DFT results

Compound; Symmetry; System; Theory; Remark; Result
pucherite (BiVO4); -; -; DFT (r2SCAN); -; "electron density of states mass 5.1 m_e; effective density of conduction states at 300 K 2.9e+20 per cm³; distance to the next conduction band 0.00 eV; hole mass 1.1 m_e; hole density of states mass 2.6 m_e; effective density of valence states at 300 K 1.1e+20 per cm³"
C32H30N4O4; P-1; -; r²SCAN+rVV10; -; "electrons per atom (filled shells, N 2p) 3.6; band centre from the valence band top (filled shells, N 2p) -3.63 eV"
Li6MoO6; R-3; -; DFT (r2SCAN); -; bulk modulus 75 GPa
MoO2; R3m; at T = 600 K; r²SCAN+U+rVV10; -; "lattice thermal conductivity 59 W/(m K); isotopically pure lattice thermal conductivity 63 W/(m K); lattice thermal conductivity in 100 nm grains 32 W/(m K); lattice thermal diffusivity 18 mm²/s; isochoric heat capacity 3.32 MJ/(m³ K); heat capacity weighted anharmonic linewidth percent of frequency 0.94"
antiperovskite La3InO; Pm-3m; -; r²SCAN+rVV10; -; "plasma frequency 3.78 eV; rms Fermi velocity 5.30 ×10⁵ m/s; resistivity times mean free path 18.6 ×10⁻¹⁶ Ω m²"
orthorhombic CaVO3; -; -; r²SCAN+DMFT at 600 K; -; magnetic ions' share of the states at the poorer edge of the gap by DMFT, taken as 0 if there is no gap or a wide band sets it 0.00 %
SrPd5Sn2; Immm; -; DFT (r2SCAN); -; "electrons per atom (filled shells, Pd 4d) 9.4; band centre from the Fermi level (filled shells, Pd 4d) -2.94 eV; electrons per atom (filled shells, Sn 5s) 1.5; band centre from the Fermi level (filled shells, Sn 5s) -7.76 eV; electrons per atom (filled shells, Sn 5p) 2.7; band centre from the Fermi level (filled shells, Sn 5p) -3.40 eV"
CaCu5-type GdFe5; P6/mmm; -; DFT (r2SCAN); -; "unscreened plasma energy of free electrons 4.23 eV; least unscreened plasma energy over polarisations 4.12 eV; lowest plasmon 8.63 eV; plasmonic quality −ε1/ε2 at 633 nm 0.02; sunlight absorbed by an opaque piece 42 %; daylight through a 10 nm film 24 %"
CaPdSi; P21/c; -; DFT (r2SCAN); -; formation energy -0.82 eV/atom
Ba2CaAl2P4; C2/m; -; r²SCAN+rVV10 and r²SCAN; -; "electron Frohlich coupling 0.822; electron polaron binding 27 meV; electron polaron mass 0.41 m_e; hole Frohlich coupling 1.19; hole polaron binding 40 meV; hole polaron mass 1.0 m_e"
film of orthorhombic FeP2 (010) on monoclinic V2O5 (001); -; -; r²SCAN+rVV10 with HSE06 band edges; -; "valence offset (film less substrate) 1.18 eV; conduction offset (film less substrate) -0.0351 eV"
GaB4AsP3Sb; P1; -; DSH; -; calculated band gap 1.60 eV
MgAu2O4; I41/a; -; DFT (r2SCAN); -; "nearest neighbours (Au–O) 2.01 Å; nearest neighbours (Mg–O) 2.13 Å"
Ti8CrGa2; Immm; -; DFT (r2SCAN); -; "log moment slope with log volume 3.60; hydrostatic bulk modulus 103 GPa"
a-Al0.91Zr0.09O0.756N0.526; -; -; r²SCAN+rVV10; a learned potential made the glass; density 3.42 g/cm³
Hg2GeSiAs4; I-4; (110) surface plane, outermost layer a half-occupied layer of HgGe, subsurface As; r²SCAN+rVV10; -; "outer atoms move out from slab middle (Ge) -1.01 Å; outer atoms move out from slab middle (Hg) -0.85 Å"